r²SCAN predicts that ScMgRh in I4mm has a plasma frequency of 1.78 eV, a rms Fermi velocity of 3.52 ×10⁵ m/s, a resistivity times mean free path of 59.3 ×10⁻¹⁶ Ω m², a lowest plasma frequency of 1.60 eV, a highest plasma frequency of 2.10 eV and a resistivity times mean free path along best axis of 43.6 ×10⁻¹⁶ Ω m². r2SCAN shifted to the HSE06 gap gives monoclinic ErO(OH) a refractive index at 589 nm (perpendicular to the ab plane) of 1.82, a refractive index at 589 nm (along b) of 1.87 and a refractive index at 589 nm (along a) of 1.87. r2SCAN+rVV10 gives tetragonal SrYbI2F2 in P4mm an electron mass (in the ab plane) of 0.37 m_e and an electron mass (along c) of 0.43 m_e. r2SCAN with spin–orbit coupling predicts that L12 ScAl3 (remark: The undoped crystal's own electrons and holes change the coefficient by 10 μV/K or more up to 10²¹ per cm³ at 300 K, up to 10²¹ at 600 K and up to 10²¹ at 900 K, and the second set's often at heavier doping and lower temperature too. Those values hang on the overlap, and on giving electrons and holes the same relaxation time. r2SCAN can close a real gap. HSE06 gives these bands no gap) has a undoped Seebeck coefficient with scattering by density of states (300 K) of -3 μV/K, a undoped Seebeck coefficient with scattering by density of states (600 K) of -2 μV/K and a undoped Seebeck coefficient with scattering by density of states (900 K) of -1 μV/K.